Simulation summary

r2SCAN run on VSiC2 in P3m1, -1% uniaxial strain along [11-20] finished: D(E) averaged from about 0.4 eV below to about 0.4 eV above E_F = 0.348 states/eV per atom, E(ε) − E(0) = 1.168 meV atom⁻¹, uniaxial stress (+ tensile, − compressive) = -3.501 GPa